ordered Rb0.5Na0.5InBr2 [P2/m]; DFT-r2SCAN; ρ 3.837 g/cm³; mean nearest-neighbour (NN) spacing 3.208 Å; unit-cell edge length a 8.026 Å; unit cell dimension b 4.615 Å; unit cell dimension c 8.129 Å; cell angle beta (conventional cell) 109.0 deg
SrMgGe [Pnma]; DFT-r2SCAN; largest ωLO among the polar modes 258 cm-1
1T-HfS2 [P-3m1], F incorporated on the S sublattice (F_S); r2SCAN+rVV10 with HSE06 band edges (remark: further charges may be stable); (1+/0) defect level above the top of the valence band 1.83 eV; (1+/0) defect level below the bottom of the conduction band 0.02 eV
Sc2WO6 [P4_2/mnm], for T = 600 K; DFT-r2SCAN; κL 4.9 W/m·K; lattice thermal conductivity without isotope scattering 4.9 W/m·K; lattice thermal conductivity including grain-boundary scattering (100 nm grains) 3.8 W/m·K; lattice component of thermal diffusivity 1.5 mm²/s; volumetric heat capacity at constant volume 3.25 MJ/(m³ K); specific-heat-weighted anharmonic phonon linewidth in percent of frequency 5.4
CaSn3Cl8 [R-3m]; r2SCAN+rVV10; mh* (ab plane) 1.6 m₀; hole mass parallel to the c-axis 3.1 m₀
ZrRuSi [P-62m]; DFT-r2SCAN; interband contribution to ε2 at 0.5 eV 17; interband contribution to ε2 at 0.75 eV 22; interband contribution to ε2 at 1 eV 21; interband contribution to ε2 at 1.25 eV 23; interband contribution to ε2 at 1.5 eV 18; interband contribution to ε2 at 2 eV 27
RbBa3NbO6 [R-3c]; DFT-r2SCAN; bulk elastic modulus 72 GPa
NbFe4Al3 [P4/mmm]; DFT-r2SCAN; plasma frequency 3.66 eV; rms Fermi velocity ⟨v_F²⟩^(1/2) 3.23 ×10⁵ m/s; ρλ 12.8 ×10⁻¹⁶ Ω m²; min. plasma freq. 1.77 eV; Drude plasma energy (maximum over directions) 4.30 eV; best-axis ρλ 9.52 ×10⁻¹⁶ Ω m²
Nb4Mo2Sn3C3 [C2/c]; DFT-r2SCAN; mean Bader effective charge QB of Nb 1.31 e; mean Bader effective charge QB of Mo 0.80 e; mean Bader effective charge QB of Sn -0.53 e; mean Bader effective charge QB of C -1.75 e
Sr4P2O(110)/Si(111) interface, lattice match 3; r2SCAN+rVV10 with HSE06 band edges; valence-band offset (Sr4P2O minus Si) 0.152 eV; conduction-band offset (Sr4P2O minus Si) 0.941 eV
Sm0.7Si0.3O1.65 on top of 4H-SiC; r2SCAN with hybrid band edges (remark: a learned potential made the glass; this method failed a lab check: barrier for electrons; 4f levels left out); CBO (Sm0.7Si0.3O1.65 relative to 4H-SiC) 0.65 eV
SrZnOSe [P6_3mc], positive charge carriers (holes); r2SCAN + spin-orbit coupling; max. power factor/τ (T = 300 K) 5.9 ×10¹⁰ W/(m K² s); max. power factor/τ (T = 600 K) 18 ×10¹⁰ W/(m K² s); max. power factor/τ (T = 900 K) 32 ×10¹⁰ W/(m K² s)
PtZnIn2 [P6_3/mmc]; PET-OMAD-S (machine-learned potential) (remark: doubtful: the cell is unstable against strain in DFT); single-crystal elastic constant C44 2.89 GPa; Poisson's ratio from the Hill-averaged bulk and shear moduli 0.462
(NH4)2CrO4 [C2/m]; r2SCAN+rVV10 shifted to the HSE06 gap; n∞ 1.83; clamped-ion dielectric permittivity ε(∞) 3.34; optical constant n at 589 nm 1.88; Δn (long-wavelength limit) 0.020; 589 nm birefringence 0.021; Vd 21; vs measured: refractive index = 1.787 (at 589 nm, greatest principal value)
Hf4ZrSe8Te2, sheet; DFT-PBEsol; calculated occupied-unoccupied gap 0.109 eV
rocksalt GeSe, positive charge carriers (holes); HSE06 + spin-orbit coupling; S (600 K, doping 1e+18 cm⁻³) 132 uV/K; S (600 K, doping 1e+19 cm⁻³) 158 uV/K; S (600 K, doping 1e+20 cm⁻³) 87 uV/K